{"compound": "W2ZnO4", "space_group": "Fd-3m", "method": "PET-MAD-S 1.6 (machine-learned potential)", "unit cell volume (56 atoms) [Å³]": 622.0}